Computed values

crystal  symmetry  method  remark  result
YAg2Al2  Fmmm  r2SCAN  -  unit cell volume (20 atoms) 399.8 Å³
AlI3O9  P6_3  PBEsol  -  unit cell volume (Z = 2) 357.0 Å³
LaRuC2  Cmcm  BEEF-vdW  -  unit cell volume (Z = 4) 232.3 Å³
NbRhCo2Ni2  Imm2  HSE06  doubtful  unit cell volume (12 atoms) 150.7 Å³
Co(SO4)2  P1  r2SCAN+U  -  unit cell volume (Z = 3) 428.7 Å³; volume per atom 12.99 Å³
C15 ZrCo2  -  MACE-MPA-0 (machine-learned potential)  -  unit cell volume (24 atoms) 333.3 Å³
BaOs2As2  I4/mmm  r2SCAN  -  unit cell volume (Z = 2) 216.8 Å³; volume per atom 21.68 Å³
BeH2  P3121  PBEsol  -  unit cell volume 65.63 Å³; number of atoms in the cell 9
Sr2CaS3  P-3m1  PBEsol  -  unit cell volume 150.7 Å³; number of atoms in the cell 6
PbCdSeTe  R3m  r2SCAN  -  unit cell volume (hexagonal axes, Z = 3) 344.1 Å³; volume per atom 28.68 Å³
TiCr2MnO8  Cm  HSE06  -  unit cell volume (24 atoms) 263.2 Å³
ordered Ta0.5Nb0.5Al5  P312  rev-vdW-DF2  -  unit cell volume 194.9 Å³; number of atoms in the cell 12
Cu4Ga  I-42m  r2SCAN  -  unit cell volume (10 atoms) 137.4 Å³
HfZrTi2Si2  Cm  PBEsol  -  unit cell volume 202.7 Å³; number of formula units Z 2
ZnCd5Se3S3  Pm  PET-MAD-S 1.6 (machine-learned potential)  -  unit cell volume 311.6 Å³; number of formula units Z 1; volume per atom 25.97 Å³
cementite-type Pd3P  -  r2SCAN  -  unit cell volume (16 atoms) 234.4 Å³; volume per atom 14.65 Å³
Hf2Zr2RuRh3  P1  PBEsol  -  unit cell volume 277.6 Å³; number of formula units Z 2; volume per atom 17.35 Å³
CdZnTe2  Pmc2_1  HSE06  -  unit cell volume 256.2 Å³; number of formula units Z 2
YScAlN3  P3m1  PBEsol  -  unit cell volume 67.41 Å³; number of atoms in the cell 6; volume per atom 11.24 Å³
O  P4_2/mnm  r2SCAN+D3(BJ)  -  unit cell volume 66.73 Å³; number of atoms in the cell 4; volume per atom 16.68 Å³
Y2RuGa  P4/mmm  r2SCAN  -  unit cell volume (4 atoms) 84.24 Å³
Sn2GeSi  P3m1  PET-OMAD-S (machine-learned potential)  -  unit cell volume 110.6 Å³; number of formula units Z 1
Cs2FeCdC6N6  Fm-3m  r2SCAN  -  unit cell volume (64 atoms) 1235 Å³
NaGdTi2O6  Pmn2_1  PBE+U  -  unit cell volume (Z = 2) 229.8 Å³
Co2Ni3Zn5  P4/mmm  r2SCAN  -  unit cell volume (Z = 1) 117.9 Å³
RaO  P6_3/mmc  GAM  -  unit cell volume (Z = 2) 96.37 Å³; volume per atom 24.09 Å³
WCl6  Cm  r2SCAN+D4  -  unit cell volume (Z = 2) 370.0 Å³
BeGeN2  I-42d  LDA  -  unit cell volume (Z = 4) 144.8 Å³
LaPb3  Pm-3m  MACE-MPA-0 (machine-learned potential)  -  unit cell volume 121.9 Å³; number of atoms in the cell 4; volume per atom 30.47 Å³
ScMnRh2  P4/mmm  r2SCAN  -  unit cell volume 61.16 Å³; number of formula units Z 1
Zn3SeTeS  Cc  LDA  -  unit cell volume (Z = 4) 537.4 Å³; volume per atom 22.39 Å³
AlInGa8Sb10  Pm  PET-OMat-S (machine-learned potential)  -  unit cell volume 613.3 Å³; number of formula units Z 1